Computed values

* In<sub>3</sub>Rh<sub>4</sub>Sc [I4/mmm, no. 139]: r²SCAN magnetic moment per formula unit 0.00 μB
* As<sub>2</sub>NaPt<sub>2</sub> [P2<sub>1</sub>/m, no. 11]: r²SCAN magnetic moment per formula unit 0.00 μB
* I<sub>3</sub>Ir<sub>2</sub>LuTe<sub>4</sub> [P-1, no. 2]: r²SCAN+D4 magnetic moment per formula unit 0.00 μB
* Co<sub>2</sub>FeNi<sub>2</sub>Pd<sub>2</sub>Pt<sub>3</sub> [I4mm, no. 107]: r²SCAN (remark: another spin order may be lower) magnetic moment per formula unit 10.14 μB
* CoNi<sub>4</sub>Zr [F-43m, no. 216]: r²SCAN magnetic moment per formula unit 2.6 μB
* Pd2CoNi [P-6m2]: DFT-LDA (remark: another spin order may be lower) magnetic moment per formula unit 3.20 μB
* Fe<sub>3</sub>Ta<sub>2</sub>V [P6<sub>3</sub>/mmc, no. 194]: AM05 (remark: other calculations of this phase find no net moment) magnetic moment per formula unit 3.78 μB
* MnPd3 [R-3m]: r²SCAN (remark: another spin order may be lower) magnetic moment per formula unit 4.85 μB